Simulation summary

| Formula | Symmetry | Theory | Result |
|---|---|---|---|
| monoclinic YAu2Te3 | C2/m | r²SCAN+rVV10 | resistivity–mean free path product along the worst axis 80.8 ×10⁻¹⁶ Ω m² |
| hexagonal Ba2Mg12Au7 | P-6 | r2SCAN meta-GGA | resistivity–mean free path product along the worst axis 27.5 ×10⁻¹⁶ Ω m² |
| tetragonal Ti4Co5Zn | P4/mmm | r2SCAN meta-GGA | resistivity–mean free path product along the worst axis 269 ×10⁻¹⁶ Ω m² |
| tetragonal TiNi4Zn5 | P4/mmm | r2SCAN meta-GGA | resistivity–mean free path product along the worst axis 14.3 ×10⁻¹⁶ Ω m² |
| tetragonal ScMgGe2 | P4/mmm | r2SCAN meta-GGA | resistivity–mean free path product along the worst axis 12.8 ×10⁻¹⁶ Ω m² |
| tetragonal LaNiCN | P4/nmm | r2SCAN meta-GGA | resistivity–mean free path product along the worst axis 74.7 ×10⁻¹⁶ Ω m² |
| tetragonal TiAl14 | P4_2/mnm | r2SCAN meta-GGA | resistivity–mean free path product along the worst axis 18.4 ×10⁻¹⁶ Ω m² |
| Sc6Ru5As | Immm | r2SCAN meta-GGA | resistivity–mean free path product along the worst axis 35.4 ×10⁻¹⁶ Ω m² |
| tetragonal Y4Mg3Pt | P4/mmm | r2SCAN meta-GGA | resistivity–mean free path product along the worst axis 22.5 ×10⁻¹⁶ Ω m² |
| La6GeSi2 | Immm | r2SCAN meta-GGA | resistivity–mean free path product along the worst axis 57.3 ×10⁻¹⁶ Ω m²; spin polarization of the current 4 % |
| monoclinic Sr4Pd2Cu | Cm | r2SCAN meta-GGA | resistivity–mean free path product along the worst axis 53.9 ×10⁻¹⁶ Ω m² |
| tetragonal MgIn12Sn3 | P4/mmm | r2SCAN meta-GGA | resistivity–mean free path product along the worst axis 13.3 ×10⁻¹⁶ Ω m² |